Simulation summary

When trigonal LiAgCeCl6 [P-31c] is calculated with r2SCAN+rVV10, the energy above the convex hull is 9 meV per atom, the cohesive energy of the solid is 3.78 eV/atom and the calculated density is 3.54 g/cm^3.
When tetragonal Tb4Si2O7S3 [I41/amd] is calculated with r2SCAN (remark: 4f levels left out), the energy above the convex hull is 0.0 meV per atom and the calculated density is 6.39 g/cm^3. When Tb4Si2O7S3 (I41/amd) is measured, the density is 6.336 g/cm³ (calculated from X-ray cell).
We ran r2SCAN+rVV10 on tetragonal Sr5Bi2O2 [P4/mmm] and found that its energy above the convex hull is 61 meV per atom, its cohesive energy of the solid is 4.25 eV/atom, its calculated density is 5.75 g/cm^3 and its formation energy per atom including spin-orbit coupling is -1.953 eV/atom.
We ran r2SCAN+rVV10 on trigonal CoN2F2 [P-3m1] and found that its energy above the convex hull is 69 meV per atom, its cohesive energy of the solid is 4.58 eV/atom and its calculated density is 3.05 g/cm^3.
We ran r2SCAN+U on monoclinic NiCo3(PO4)4 [Pm] and found that its energy above the convex hull is 82 meV per atom and its calculated density is 3.90 g/cm^3.
We ran r2SCAN+rVV10 on monoclinic KLiZrTe3 [P21/m] and found that its energy above the convex hull is 1 meV per atom, its cohesive energy of the solid is 3.84 eV/atom, its calculated density is 4.59 g/cm^3 and its formation energy per atom including spin-orbit coupling is -1.163 eV/atom.
When monoclinic SrBeGe2O6 [C2/c] is calculated with r2SCAN, the energy above the convex hull is 59 meV per atom, the cohesive energy of the solid is 5.39 eV/atom and the calculated density is 4.27 g/cm^3.
When Fr2LaInBr6 [Fm-3m] is calculated with r2SCAN+rVV10, the energy above the convex hull is 63 meV per atom, the calculated density is 4.53 g/cm^3 and the formation energy per atom including spin-orbit coupling is -1.823 eV/atom.
When orthorhombic HfHCl3 [Ima2] is calculated with r2SCAN+rVV10, the energy above the convex hull is 130 meV per atom, the cohesive energy of the solid is 4.17 eV/atom, the calculated density is 2.96 g/cm^3 and the formation energy per atom including spin-orbit coupling is -1.579 eV/atom.
When rocksalt BaS is calculated with r2SCAN+rVV10, the energy above the convex hull is 0.0 meV per atom, the cohesive energy of the solid is 5.10 eV/atom and the calculated density is 4.31 g/cm^3. In experiments on it, the cohesive energy is 226 kcal/mol (298 K) and the density is 4.25 g/cm³ (given as specific gravity).
We ran r2SCAN+rVV10 on monoclinic C14H15BrO [P21] and found that its energy above the convex hull is 161 meV per atom, its cohesive energy of the solid is 4.85 eV/atom and its calculated density is 1.60 g/cm^3.
When monoclinic Cs7Co4Se8 [C2/c] is calculated with r2SCAN+rVV10, the energy above the convex hull is 0.0 meV per atom, the cohesive energy of the solid is 3.45 eV/atom and the calculated density is 4.67 g/cm^3.
We ran r2SCAN+rVV10 on rhombohedral BaNpCl6 [R-3] and found that its energy above the convex hull is 30 meV per atom, its cohesive energy of the solid is 4.35 eV/atom, its calculated density is 3.83 g/cm^3 and its formation energy per atom including spin-orbit coupling is -2.470 eV/atom.
We ran r2SCAN+rVV10 on orthorhombic C10H8CdCl2N2 [Pban] and found that its energy above the convex hull is 189 meV per atom, its cohesive energy of the solid is 4.95 eV/atom and its calculated density is 2.15 g/cm^3.
We ran r2SCAN+rVV10 on Rb3CeNd2Se6 [C2/m] (remark: 4f levels left out) and found that its energy above the convex hull is 0.0 meV per atom, its calculated density is 4.94 g/cm^3 and its net moment μ_net not counting the neodymium 4f electrons is 1 μB per formula unit.
We ran r2SCAN+rVV10 on orthorhombic Ga2Sn2Se5 [Pna21] and found that its energy above the convex hull is 0.0 meV per atom, its cohesive energy of the solid is 3.55 eV/atom, its calculated density is 5.36 g/cm^3 and its formation energy per atom including spin-orbit coupling is -0.599 eV/atom.
When tetragonal Cs3Cd2Br5Cl2 [I4/mmm] is calculated with r2SCAN+rVV10, the energy above the convex hull is 31 meV per atom, the cohesive energy of the solid is 2.92 eV/atom and the calculated density is 4.34 g/cm^3.
When Ba2MnBr6 [P21/c] is calculated with r2SCAN+U+rVV10, the energy above the convex hull is 5 meV per atom and the calculated density is 4.66 g/cm^3.
We ran r2SCAN on Hg2CdF6 [P42/mnm] and found that its energy above the convex hull is 54 meV per atom, its cohesive energy of the solid is 2.66 eV/atom, its calculated density is 7.16 g/cm^3 and its formation energy per atom including spin-orbit coupling is -1.839 eV/atom.
We ran r2SCAN on trigonal Na3LaP2 [P-3m1] and found that its energy above the convex hull is 60 meV per atom, its cohesive energy of the solid is 3.18 eV/atom and its calculated density is 3.33 g/cm^3.
When monoclinic LaNb7O12 [P21/c] is calculated with r2SCAN, the energy above the convex hull is 0.0 meV per atom, the cohesive energy of the solid is 6.95 eV/atom and the calculated density is 6.53 g/cm^3.
When Rb4UPu3Te8 [R-3m] is calculated with r2SCAN+rVV10, the energy above the convex hull is 0.0 meV per atom, the cohesive energy of the solid is 3.94 eV/atom and the calculated density is 6.26 g/cm^3.
We ran r2SCAN on Ba4FeGa2S6F4 [Pnma] and found that its energy above the convex hull is 0.0 meV per atom, its cohesive energy of the solid is 4.76 eV/atom and its calculated density is 4.59 g/cm^3.
We ran r2SCAN+rVV10 on monoclinic BaSeS3 [P21/m] and found that its energy above the convex hull is 71 meV per atom, its cohesive energy of the solid is 3.82 eV/atom and its calculated density is 3.89 g/cm^3.